Computed values

Cs3ErY2Te6 (C2/m, no. 12) by r²SCAN+rVV10 -> distance to the next valence band 0.00 eV